{"formula": "Na2AuP", "sg": "Cmcm, orthorhombic", "xc": "DFT (r2SCAN)", "enthalpy of formation [eV/atom]": -0.57}